First-principles data

purple plague (AuAl2)
functional: r2SCAN-L
density of states within about 0.4 eV of the Fermi level: 0.301 states/eV per atom

In3PO4 (P63), S on O's site, site 2b at 1/3 2/3 0.19
functional: r2SCAN with HSE06 band edges
remark: further charges may be stable
transition level above valence band (0/-2): 1.08 eV
transition level below conduction band (0/-2): 0.10 eV

Sr2Tc2Ge2N (C2/m)
functional: r2SCAN meta-GGA
colour CIELAB (L*): 73
colour CIELAB (a*): 1
colour CIELAB (b*): 3
colour CIELAB (C*): 3

BiSc3S6 (P2_1/m)
functional: r2SCAN meta-GGA
electron Frohlich coupling: 2.31
electron polaron binding: 73 meV
electron polaron mass: 2.4 m_e
hole Frohlich coupling: 1.88
hole polaron binding: 58 meV
hole polaron mass: 1.3 m_e

Ag3PSe4 (Pmn2_1)
functional: r2SCAN meta-GGA
rms displacement along one axis at 298 K (Ag): 0.196 Å
rms displacement along one axis at 298 K (P): 0.116 Å
rms displacement along one axis at 298 K (Se): 0.146 Å

TlIn2GaBr4 (P2/m)
functional: r2SCAN+rVV10 shifted to the HSE06 gap
refractive index at 589 nm (along b): 2.72
refractive index at 589 nm (at 32° from a): 2.73
refractive index at 589 nm (at 13° from c): 2.74

Sr2LaGaO5 (Fmmm), Sr on the La site (Sr_{La})
functional: r2SCAN with HSE06 band edges
emission width at 300 K (electron capture at charge 0): 0.64 eV

YIr2P (I4_1/amd)
functional: r2SCAN meta-GGA
unscreened plasma energy of free electrons: 2.96 eV
least unscreened plasma energy over polarisations: 2.20 eV
lowest plasmon: 19.46 eV
sunlight absorbed by an opaque piece: 48 %
daylight through a 10 nm film: 21 %
width of hyperbolic range: 0.00 eV